Simulation summary

tetragonal SrC₂ (I4/mmm, tetragonal)
functional: rSCAN
unit cell volume: 114.1 Å³
number of atoms in the cell: 6
volume per atom: 19.02 Å³

TaAu₃ (P4/mmm, tetragonal)
functional: HSE06
unit-cell volume (4 atoms): 69.75 Å³

KRbTlI3 (C2/c)
functional: SOGGA
conventional cell volume: 1048 Å³
number of formula units Z: 4

Ta₅Nb₅B₇C₃ (Amm2, orthorhombic)
functional: PBE
unit cell volume (40 atoms): 459.6 Å³